{"formula": "TiWMoAl", "sg": "F-43m", "xc": "PBEsol", "volume of the unit cell [Å³]": 244.5, "number of formula units Z": 4}
{"formula": "Ge3Si2Te5", "sg": "Cm, No. 8", "xc": "r2SCAN+D4", "unit cell volume (20 atoms) [Å³]": 544.4}
{"formula": "PdS", "sg": "P4_2/mmc, No. 131", "xc": "r²SCAN", "unit-cell volume [Å³]": 75.40, "number of atoms in the cell": 4, "volume per atom [Å³]": 18.85}
{"formula": "Cu2GeSTe3Zn", "sg": "Cm, No. 8", "xc": "r2SCAN+rVV10", "conventional cell volume (Z = 2) [Å³]": 390.8}
{"formula": "BiPb", "sg": "P-6m2, No. 187", "xc": "SevenNet-0 (machine-learned potential)", "unit cell volume [Å³]": 63.64, "number of atoms in the cell": 2, "volume per atom [Å³]": 31.82}
{"formula": "Ge3N16Si6Sn3", "sg": "P1, No. 1", "xc": "PBEsol", "unit cell volume [Å³]": 346.8, "number of atoms in the cell": 28}
{"formula": "AsAu3Se4", "sg": "I-42m, No. 121", "xc": "PBEsol", "unit cell volume (Z = 2) [Å³]": 401.2}
{"formula": "AlInSb4Ti2", "sg": "R3m, No. 160", "xc": "GAM", "conventional cell volume (hexagonal axes, 24 atoms) [Å³]": 713.9, "volume per atom [Å³]": 29.74}